First-principles data

KNaZrF$_6$ (potassium sodium zirconium fluoride) (space group No. 129); DFT (r2SCAN); crystal density: 2.86 g cm⁻³; cohesion energy: 5.08 eV atom⁻¹